With r²SCAN with HSE06 band edges, we obtain for a silver vacancy defect in AgMoO2(PO4) (P2_1/c) (Wyckoff position 4e (0.08, 0.21, 0.13), at the chemical potential limit most favorable to the defect) (remark: further charges may be stable) a defect formation energy of the 0 charge state for EF at the valence band edge of 1.26 eV and a defect formation energy of the -1 charge state for EF at the valence band edge of 2.13 eV. With r²SCAN with HSE06 band edges, we obtain for C on O's site in cubic La2O3 (Ia-3) (in the growth that favours it most) a defect formation energy of the +4 charge state for EF at the valence band edge of -8.13 eV, a defect formation energy of the +3 charge state for EF at the valence band edge of -5.17 eV, a defect formation energy of the +1 charge state for EF at the valence band edge of 0.15 eV, a defect formation energy of the -1 charge state for EF at the valence band edge of 6.22 eV and a defect formation energy of the -2 charge state for EF at the valence band edge of 9.95 eV. With r²SCAN with HSE06 band edges, we obtain for Sc on Zr's site in ZrO2 (P42/nmc) (in the growth that favours it most) a defect formation energy of the +1 charge state for EF at the valence band edge of 0.11 eV, a defect formation energy of the 0 charge state for EF at the valence band edge of 2.00 eV and a defect formation energy of the -1 charge state for EF at the valence band edge of 2.88 eV. With r²SCAN with HSE06 band edges, we obtain for the vanadium self-interstitial in Sr2VN3 (C2/c) (growth conditions most conducive to defect formation) a defect formation energy of the +5 charge state for EF at the valence band edge of -4.08 eV, a defect formation energy of the +4 charge state for EF at the valence band edge of -3.01 eV and a defect formation energy of the +3 charge state for EF at the valence band edge of -1.56 eV. Calculations on a sulfur vacancy defect in CdAl4Sb4S (R3m) (growth conditions most conducive to defect formation) with r²SCAN+rVV10 with HSE06 band edges yield a defect formation energy of the +2 charge state for EF at the valence band edge of 1.56 eV, a defect formation energy of the +1 charge state for EF at the valence band edge of 1.75 eV and a defect formation energy of the 0 charge state for EF at the valence band edge of 1.50 eV. Calculations on a selenium vacancy defect in Ba4SeS3 (Cmmm) (growth conditions most conducive to defect formation) with r²SCAN+rVV10 with HSE06 band edges (remark: further charges may be stable) yield a defect formation energy of the +2 charge state for EF at the valence band edge of -4.33 eV, a defect formation energy of the +1 charge state for EF at the valence band edge of -2.73 eV and a defect formation energy of the 0 charge state for EF at the valence band edge of 0.18 eV. With r²SCAN with HSE06 band edges, we obtain for Zn on Cu's site in Cu2ZnSiS4 (Pc) (site 2a at 0.25 0.33 0.75, in the growth that favours it most) (remark: further charges may be stable) a defect formation energy of the +1 charge state for EF at the valence band edge of -0.63 eV, a defect formation energy of the -1 charge state for EF at the valence band edge of 4.46 eV and a defect formation energy of the -3 charge state for EF at the valence band edge of 11.24 eV. Calculations on a strontium-on-barium antisite in BaSrO2 (R-3m) (growth conditions most conducive to defect formation) with r²SCAN with HSE06 band edges (remark: Its formation energy is below zero at every Fermi level, so either the crystal takes up this defect in bulk, or a competing phase that would limit it isn't listed) yield a defect formation energy of the 0 charge state for EF at the valence band edge of -0.17 eV. With r²SCAN with HSE06 band edges, we obtain for Bi vacancy in BiRuSe (P21/c) (in the growth that favours it most) a defect formation energy of the 0 charge state for EF at the valence band edge of 2.60 eV and a defect formation energy of the -1 charge state for EF at the valence band edge of 3.24 eV. Calculations on N on Se's site in antifluorite Na2Se (Fm-3m) (in the growth that favours it most) with r²SCAN+rVV10 with HSE06 band edges yield a defect formation energy of the +2 charge state for EF at the valence band edge of 1.31 eV, a defect formation energy of the +1 charge state for EF at the valence band edge of 1.69 eV, a defect formation energy of the 0 charge state for EF at the valence band edge of 2.56 eV and a defect formation energy of the -1 charge state for EF at the valence band edge of 4.89 eV. Calculations on substitutional praseodymium on the antimony site in CoSbS3 (Pnma) (growth conditions most conducive to defect formation) with r²SCAN with HSE06 band edges yield a defect formation energy of the 0 charge state for EF at the valence band edge of 0.71 eV. With r²SCAN with HSE06 band edges, we obtain for substitutional magnesium on the antimony site in valentinite (Sb2O3) (growth conditions most conducive to defect formation) (remark: further charges may be stable) a defect formation energy of the 0 charge state for EF at the valence band edge of 2.43 eV and a defect formation energy of the -1 charge state for EF at the valence band edge of 2.82 eV. Calculations on a germanium-on-copper antisite in AgCuGeSe3 (Cc) (growth conditions most conducive to defect formation) with r²SCAN with HSE06 band edges (remark: further charges may be stable) yield a defect formation energy of the +1 charge state for EF at the valence band edge of 0.77 eV and a defect formation energy of the 0 charge state for EF at the valence band edge of 1.22 eV. With r²SCAN+rVV10 with HSE06 band edges, we obtain for interstitial lithium in V2O3(SeO3)2 (P2_1/c) (growth conditions most conducive to defect formation) (remark: further charges may be stable) a defect formation energy of the +1 charge state for EF at the valence band edge of -2.31 eV and a defect formation energy of the 0 charge state for EF at the valence band edge of 0.20 eV. Calculations on interstitial hydrogen in PtSi3As2 (P1) (growth conditions most conducive to defect formation) with r²SCAN with HSE06 band edges yield a defect formation energy of the +1 charge state for EF at the valence band edge of 0.78 eV, a defect formation energy of the 0 charge state for EF at the valence band edge of 1.53 eV and a defect formation energy of the -1 charge state for EF at the valence band edge of 2.31 eV. Calculations on Cu on Mg's site in Cu2MgO4 (I41/a) (in equilibrium with the phases into which the crystal would decompose) with r²SCAN with HSE06 band edges yield a defect formation energy of the -1 charge state for EF at the valence band edge of 2.87 eV.